compound & space group & case & theory & remark & result \\
\hline
alpha-AlF3 & R-3c, rhombohedral & F-site S (S_F) & HSE06 & further charges may be stable & PL band width W(300 K) for hole capture by the -1 state 0.82 eV \\
CaRu2O6 & P-31m & - & SevenNet-0 (machine-learned potential) & - & enthalpy of formation -1.4 eV atom⁻¹ \\
Ag4ScY & C2/m, monoclinic & - & HSE06 & - & lowest q = 0 optical phonon frequency ν_opt (minus sign if imaginary) 75.99 1/cm \\
Zr4Nb2C3Sb3 & C2/c & - & r²SCAN & - & occupied Sb 5s band centre relative to E_F -9.91 eV; n(Sb 5p) per atom summed over filled states 3.5; occupied Sb 5p band centre relative to E_F -3.38 eV \\
RuFeLaSi2 & I-4m2, tetragonal & - & r²SCAN & - & G 63.1 GPa; Young's modulus (Y) 161 GPa; Poisson's ratio σ 0.27; crystal density 6.72 g/cm3; bulk modulus B 116 GPa; universal anisotropy index A^U 1.1 \\
TaNa2RbSe4 & I-42m, tetragonal & - & PBEsol & - & calculated largest spacing between adjacent energy levels near the Fermi level 1.972 eV; calculated HOMO-LUMO energy gap ΔE_HL 1.972 eV \\
Pd4NiO5 & C2/c, monoclinic & temperature: 300 & Boltzmann equation in PET-OMat, on a structure that the potential relaxed and DFT didn't & - & fractional contribution of the wave-like channel to κ_ph at T = 300 K from the BTE using a machine-learning potential (MLP) 1.09 %; four-phonon scattering fraction for heat-carrying phonons at 300 K (BTE, MLIP) 11.3 %; phonon mean free path at which the normalized cumulative κ_L reaches 0.5 (BTE with an MLFF, T = 300 K) 145.1 nm; κ_lat (a axis, 300 K, MLIP-BTE) 35.90 W/m·K; phononic thermal conductivity κ_ph parallel to the crystallographic b axis at 300 K from the BTE with a machine learning potential (MLP) 38.23 W/m·K; κ_L along c at 300 K (MLIP-BTE) 45.72 W/m·K \\
Cu2MgSiTe4 & I-42m & at 600 K & r²SCAN+rVV10 & - & lattice thermal conductivity along the a axis 2.8 W/m·K; lattice thermal conductivity along the b axis 2.8 W/m·K; lattice thermal conductivity along [001] 2.3 W/m·K \\